Y2CaCSb [P4/mmm] / r²SCAN / conventional cell volume (5 atoms) 117.4 Å³ / volume per atom 23.49 Å³
RhZr2 [I4/mcm] / HSE / volume of the conventional unit cell 238.8 Å³ / number of formula units Z 4